According to r2SCAN, Bi6MgNb3O18 (100) (P1, No. 1) (O-terminated, with Bi beneath, from the bulk band edges) has a surface ionisation energy of 6.3 eV.
According to r2SCAN, MnRh2Te2Se2 (C2/m, No. 12) has an avg. Bader vol. (Mn) of 12.1 Å^3, an avg. Bader vol. (Rh) of 16.9 Å^3, an avg. Bader vol. (Te) of 28.4 Å^3 and an avg. Bader vol. (Se) of 24.3 Å^3.